At the r²SCAN level, amorphous SiO2/largely crystalline HfO2 with an oxide layer of 75% P and 25% Ge (remark: a learned potential made the glass) shows a change in thickness on adding the layer of 3.630 Å and an energy per cation relative to the crystalline oxide of -0.499 eV.